DFT results

Task: estimate the r²SCAN result for Be9NbTa2 (space group R-3m).
Answer: color coordinate L* 76, a* value 2, CIE 1976 b* coordinate 2 and chroma C* 3

Task: estimate the r2SCAN+rVV10 result for VTa2Te6 (space group C2/m).
Answer: d ln M/d ln V 0.36 and modulus of hydrostatic compression 27.5 GPa

Task: estimate the HSE06 + spin-orbit coupling result for mobile electrons in ordered Hg0.5Cd0.5Te (space group Cm).
Answer: Seebeck coefficient S at T = 900 K and doping concentration 1e+18 cm⁻³ -233 uV/K and Seebeck coefficient S at T = 900 K and doping concentration 1e+19 cm⁻³ -122 uV/K

Task: estimate the r2SCAN+rVV10 shifted to the HSE06 gap result for NpOCl (space group R-3m).
Answer: computed absorption threshold measured from the band-gap energy 0.10 eV, photon energy at which the direct absorption coefficient reaches 10 μm⁻¹ 2.52 eV, direct contribution to the absorption coefficient at 589 nm 0.00 per μm and ideal solar cell efficiency for a 0.5 μm thick absorber with direct absorption only 13.3 %

Task: estimate the r²SCAN result for Pd3CaF9 (space group Cc).
Answer: magnetic moment per atom 0.00 μB/atom

Q: What does r²SCAN give for RaC2O4·H2O (space group C2/m)?
A: The energy above hull (E_hull) is 44 meV/atom, the atomization energy per atom is 5.22 eV atom⁻¹, the theoretical density is 4.42 g/cm3 and the energy of formation including the spin-orbit interaction is -1.666 eV atom⁻¹.

Q: What does r2SCAN with HSE06 band edges give for fluorine at the sulfur position (F(S)) in ordered ZnSe0.25S0.75 (space group P-43m) (growth conditions most conducive to defect formation)?
A: The E_form (EF at midgap) is 0.89 eV.

Q: What does r2SCAN+rVV10 with HSE06 band edges give for the NbS2–1L-PtSe2 interface (remark: this method failed a lab check: a barrier's change between two contacts, against spectra)?
A: The electron Schottky barrier is 1.575 eV and the hole Schottky barrier is 0.167 eV.

Q: What does r²SCAN give for PdBaTeO6 (space group P312) (absolute temperature 600 K)?
A: The κL,a is 4.9 W m⁻¹ K⁻¹, the lattice thermal conductivity along the b axis is 4.9 W m⁻¹ K⁻¹ and the lattice thermal conductivity κl in the c direction is 2.2 W m⁻¹ K⁻¹.

Q: What does r²SCAN give for PdNiLa2 (space group P2_1/m)?
A: The B0 is 65 GPa.

Task: estimate the rev-vdW-DF2 result for Mn2Cl2BrI (space group Cm) (spins up-up-down).
Answer: magnetic moment per atom 0.56 μB/atom

Q: What does HSE06 give for AuVHf2 (space group P4/mmm)?
A: The atomic volume is 18.6 Å3/atom.